Simulation summary

| compound | space group | theory | unit cell volume [Å³] | number of formula units Z |
|---|---|---|---|---|
| Ti3Co4Cu | P4/mmm | DFT (r2SCAN) | 101.8 | 1 |